Computed values

- K₂CuBr₃ in Pnma, #62: Boltzmann equation in r2SCAN average phonon linewidth-to-frequency ratio at room temperature from the Boltzmann transport equation with r2SCAN 8.71 %